First-principles data

monoclinic SnV₂O₆ [C2/c], lattice parameters set to SnNb₂O₆ values
functional: PET-OMAD-S (machine-learned potential)
lowest Γ-point phonon frequency excluding acoustic modes (imaginary reported as negative): -82.85 cm⁻¹

cubic ZnAg₃ [Pm3̄m]
functional: DFT (LDA)
lowest Γ-point phonon frequency excluding acoustic modes (imaginary reported as negative): 109.6 cm⁻¹